r2SCAN run on MgCo8 (space group I4/mmm) finished: calculated band gap = 0.0 eV
PBEsol run on SrLa2Se2F4 (space group I4/mmm) (remark: without LO-TO splitting) finished: highest zone-center phonon = 368 cm-1
r2SCAN with the coupling to phonons run on Cu3S4 (space group Fd-3m), spin-orbit: if heavy finished: Sommerfeld coefficient γ in r2SCAN, with any correction for spin-orbit coupling = 25.18 mJ/(mol K²)
r2SCAN+rVV10 run on Rb4Cd3SnCl12 (space group Im-3m) finished: calculated band gap = 2.3 eV
r2SCANh run on Zn32O16TeS15 (space group I-4) finished: magnetic moment = 0.0 μB/atom
r2SCAN run on WFeB4 (space group P-6m2) finished: field gradient Vzz (W) = -23.1 ×10²¹ V/m², field gradient's asymmetry (W) = 0.00, field gradient Vzz (Fe) = -9.11 ×10²¹ V/m², field gradient's asymmetry (Fe) = 0.00
r2SCAN run on BaNi2Ga3 (space group Cmcm) (remark: metallic, and in good metals electrons carry most of the heat) finished: bulk over shear modulus = 1.81, longitudinal sound speed = 4.67 km/s, transverse sound speed = 2.64 km/s, mean sound speed = 2.93 km/s, Debye temperature = 335 K, minimum lattice thermal conductivity = 0.82 W/(m K)
r2SCAN run on Sc4GeS2 (space group I4/mmm), spin-orbit: if heavy finished: phonon-limited resistivity at 300 K along the best direction in r2SCAN, with any correction for spin-orbit coupling = 38.99 μΩ cm, ratio of the highest to the lowest resistivity by direction in r2SCAN, with any correction for spin-orbit coupling = 1.06, phonon-limited resistivity at 77 K by Ziman's formula in r2SCAN, with any correction for spin-orbit coupling = 5.24 μΩ cm, rise of the phonon-limited resistivity with temperature at 300 K in r2SCAN, with any correction for spin-orbit coupling = 0.377 % per K, Drude lifetime of the electrons at 300 K in r2SCAN, with any correction for spin-orbit coupling = 11.6 fs, plasma energy in r2SCAN, with any correction for spin-orbit coupling = 3.23 eV
r2SCAN run on Cu10ZnAl6 (space group P-31m) finished: states at the Fermi level = 0.19 per eV per atom
HSE06 run on rock-salt BaO (space group Fm-3m), -2.4% biaxial strain in the (001) plane finished: calculated band gap = 3.1 eV [measured: unstrained BaO (Fm-3m): band gap 3.9 eV]
r2SCAN+rVV10 with HSE06 band edges run on AsP5 (space group Cm), germanium on the phosphorus site (GeP), Wyckoff 2a (0.04, 0, 0.49), at the chemical potential limit that most favors the defect finished: formation energy with Fermi level in mid gap = 0.37 eV
r2SCAN run on MgIn2Sn5 (space group Imm2) finished: volume = 26 Å³/atom
r2SCAN run on Rb2ReO2F4 (space group C2/m) finished: nearest neighbours (Re–O) = 1.77 Å, nearest neighbours (Re–F) = 1.95 Å, nearest neighbours (Rb–F) = 2.95 Å
r2SCAN run on SrCa2Pd7Pt2 (space group R-3m) finished: unscreened plasma energy of free electrons = 3.01 eV, least unscreened plasma energy over polarisations = 2.84 eV, lowest plasmon = 8.61 eV, plasmonic quality −ε1/ε2 at 633 nm = 0.34, sunlight absorbed by an opaque piece = 39 %, daylight through a 10 nm film = 25 %
PBEsol run on tetragonal BaO2 finished: static dielectric constant = 16 [measured: static permittivity 10.7 (C11, at 2 MHz)]
r2SCAN run on NiAs-type CrSb (space group P6_3/mmc), (21-30)-oriented surface finished: surface energy = 1.1 J/m2
r2SCAN run on Zr3SnC2 MAX phase finished: states at the Fermi level per eV per atom of its element (Zr 4d) = 0.43, states at the Fermi level per eV per atom of its element (Sn 5s) = 0.018, states at the Fermi level per eV per atom of its element (Sn 5p) = 0.18, states at the Fermi level per eV per atom of its element (C 2p) = 0.059
r2SCAN+rVV10 run on Ag2CdSiTe2Se2 (space group C2) finished: formation energy = -0.3 eV/atom
PBEsol+DMFT at 600 K with a fixed double counting run on Mn2Al5 (space group P6_3/mmc) finished: magnetic ions' share of the states at the poorer edge of the gap by DMFT, taken as 0 if there is no gap or a wide band sets it = 0.00 %, mean lasting moment of the Mn atoms by DMFT = 1.47 μB
r2SCAN run on Mg8RhAu2 (space group C2/m) finished: nearest neighbours (Mg–Rh) = 2.66 Å, nearest neighbours (Mg–Au) = 2.74 Å
r2SCAN run on La2Pd4Zn3 (space group Cmce) finished: colour CIELAB (L*) = 76, colour CIELAB (a*) = 2, colour CIELAB (b*) = 3, colour CIELAB (C*) = 4
HSE06 run on Ni5As (space group C2/m), (110)-oriented surface, thickness t = 12.2 Å (remark: doubtful: it includes the strain energy of another functional's geometry) finished: surface energy = 1.7 J/m2
HSE06 run on CrTeI (space group P3m1) finished: calculated band gap = 0.9 eV
r2SCAN+U run on YbCrTeO6 (space group P-31c) finished: mean Bader charge (Yb) = 2.25 e, mean Bader charge (Cr) = 1.90 e, mean Bader charge (Te) = 3.43 e, mean Bader charge (O) = -1.26 e
HSE06 run on Ba3Bi2Se6 (space group C2/m), bismuth vacancy (VBi), Wyckoff position 4i (0.37, 0, 0.45) finished: transition level above valence band (+1/-1) = 0.75 eV, transition level below conduction band (+1/-1) = 0.48 eV, transition level above valence band (-1/-3) = 1.11 eV, transition level below conduction band (-1/-3) = 0.12 eV
r2SCAN + spin-orbit coupling run on Na3SmBr6 (space group R-3), electrons (remark: The electrons are so heavy that they may hop rather than move in bands, which the calculation assumes) finished: highest power factor over relaxation time (300 K) = 8.8 ×10¹⁰ W/(m K² s), highest power factor over relaxation time (600 K) = 8.0 ×10¹⁰ W/(m K² s), highest power factor over relaxation time (900 K) = 6.9 ×10¹⁰ W/(m K² s)
r2SCAN + spin-orbit coupling run on Cu3PSe4 (space group I-42m) (remark: The undoped crystal's own electrons and holes change the coefficient by 10 μV/K or more up to 10¹⁸ per cm³ at 300 K, up to 10¹⁹ at 600 K and up to 10²⁰ at 900 K, and the second set's often at heavier doping and lower temperature too. Those values, of which some even have their sign reversed, hang on the gap, and on giving electrons and holes the same relaxation time. r2SCAN usually makes a gap too narrow. HSE06 gives these bands a gap of 0.89 eV) finished: undoped Seebeck coefficient with scattering by density of states (300 K) = -269 μV/K, undoped Seebeck coefficient with scattering by density of states (600 K) = -187 μV/K, undoped Seebeck coefficient with scattering by density of states (900 K) = -134 μV/K
r2SCAN run on Ca2PdN (space group Cmcm) finished: interband ε2 (3 eV) = 6.3, interband ε2 (5 eV) = 3.1
DD-RSH-CAM run on corundum-type Mg4Nb2O9, tungsten on the niobium site (WNb) finished: transition level above valence band (+1/0) = 4.95 eV, transition level below conduction band (+1/0) = 1.88 eV, transition level above valence band (0/-1) = 5.59 eV, transition level below conduction band (0/-1) = 1.24 eV
r2SCAN+rVV10 run on YCuMgTe3 (space group P2_1/m) finished: bulk over shear modulus = 2.00, longitudinal sound speed = 3.62 km/s, transverse sound speed = 1.98 km/s, mean sound speed = 2.21 km/s, Debye temperature = 221 K, minimum lattice thermal conductivity = 0.48 W/(m K)
r2SCAN run on SrMgGaGe2 (space group I-4m2) finished: unscreened plasma energy of free electrons = 4.53 eV, least unscreened plasma energy over polarisations = 3.17 eV, lowest plasmon = 13.36 eV, sunlight absorbed by an opaque piece = 48 %, daylight through a 10 nm film = 20 %, width of hyperbolic range = 0.00 eV
r2SCAN+U+rVV10 run on CuMn2Cl6 (space group C2/m) finished: Curie Weiss temperature = -123 K